{"compound": "CuSnIrS4", "space_group": "Imma", "system": "(101)-oriented surface, top layer Sn, then Cu, from the bulk band edges", "method": "r2SCAN", "CBM depth below vacuum [eV]": 3.37}
{"compound": "La2Co2Al", "space_group": "C2/c", "method": "r2SCAN", "average QTAIM atomic volume of La [Å3]": 22.9, "average QTAIM atomic volume of Co [Å3]": 20.1, "average QTAIM atomic volume of Al [Å3]": 18.1}
{"compound": "Nb6Mo5Ge", "space_group": "Immm", "method": "r2SCAN", "real dielectric function ε_1(633 nm)": -0.59, "Im(ε) at 633 nm": 34}
{"compound": "NaCu3TiSe4", "space_group": "P-43m", "method": "r2SCAN", "Cu 3d orbital occupancy per atom": 9.8, "Cu 3d-band center vs. VBM (occupied states) [eV]": -1.88, "Ti 3d orbital occupancy per atom": 2.9, "Ti 3d-band center vs. VBM (occupied states) [eV]": -2.68, "Se 4p orbital occupancy per atom": 4.8, "Se 4p-band center vs. VBM (occupied states) [eV]": -3.35}
{"compound": "Y3Mg3Ir2Ag", "space_group": "P-62m", "method": "r2SCAN", "reflectivity for light of wavelength 450 nm [%]": 58, "reflectivity for light of wavelength 550 nm [%]": 59, "reflectivity for light of wavelength 633 nm [%]": 58, "reflectivity for light of wavelength 650 nm [%]": 60}
{"compound": "CdSnZn2Te4", "space_group": "I-4", "system": "-0.75% uniaxial strain along [001]", "method": "r²SCANh", "computed direct gap E_g,dir [eV]": 1.945, "E_strain [meV atom⁻¹]": 0.098, "uniaxial stress σ (positive in tension) [GPa]": -0.124}
{"compound": "Sr3EuIrO6", "space_group": "R-3c", "method": "r2SCAN", "strontium electric field gradient (V_zz) [×10²¹ V/m²]": -4.78, "η of the EFG at Sr": 0.79, "absolute value of the nuclear quadrupole coupling constant of strontium [MHz]": 35.3, "highest NQR transition frequency for Sr [MHz]": 5.57, "oxygen electric field gradient (V_zz) [×10²¹ V/m²]": 8.79, "η of the EFG at O": 0.16}
{"compound": "Ga3Al2As3P2", "space_group": "Cm", "system": "+1.5% [001]/[010] shear strain", "method": "GW (G0W0@PBEsol)", "computed energy gap [eV]": 1.83}
{"compound": "ordered Ba0.5Sr0.5Mg2", "space_group": "Imm2", "method": "r2SCAN", "resistivity ρ at 300 K [uOhm cm]": 43.4}
{"compound": "CdMg4SSe4", "space_group": "I-4m2", "method": "r2SCAN", "lowest zone-centre optic mode frequency (negative when imaginary) [cm-1]": 43.71, "mean electronic dielectric constant ε_∞": 4.513, "isotropically averaged refractive index n(λ → ∞)": 2.124, "birefringence Δn (n_e − n_o)": -0.012}
{"compound": "Nb2Si2O8(SO4)", "space_group": "Cc", "method": "r2SCAN", "Fröhlich α (holes)": 6.15, "average ħω_LO [meV]": 87}
{"compound": "ordered PtSe1.2Te0.8", "space_group": "P3m1", "system": "sulfur atom occupying a selenium lattice site (S_Se) (site 4 of 6), sublattice concentration 1/18", "method": "r²SCAN+D3(BJ)-ATM", "remark": "doubtful: it includes the strain energy of another functional's geometry", "substitutional energy [eV]": 0.05}
{"compound": "H interstitial at the interface between Si0.5Ge0.5 and the Ge(001) substrate", "system": "incorporated dose: 1.55x10^14 at/cm2", "method": "HSE06", "remark": "the alloy is an ordered stand-in", "ΔE (interstitial in Ge bulk minus main interface site) [eV]": 0.14, "energy of an interstitial at the interface relative to the main interface site [eV]": 0.00, "relative energy of an interstitial in the bulk of Si0.5Ge0.5 (main interface site as zero) [eV]": -0.03}
{"compound": "ScNiRhPt", "space_group": "Pmmm", "method": "r²SCAN with spin–orbit coupling", "μ₀M_spin [T]": 0.21}
{"compound": "BaAgIn2", "space_group": "Cmcm", "method": "r2SCAN", "remark": "metallic, and in good metals electrons carry most of the heat", "K/μ": 2.51, "speed of sound (longitudinal) [km s⁻¹]": 2.99, "v_t [km s⁻¹]": 1.52, "mean acoustic wave velocity [km s⁻¹]": 1.71, "Debye temperature [K]": 165, "amorphous limit of the lattice thermal conductivity [W/(m K)]": 0.35}
{"compound": "Na4CdOF4", "space_group": "P4/nmm", "system": "(111)-oriented surface", "method": "r2SCAN", "surface energy σ [J m⁻²]": 0.50}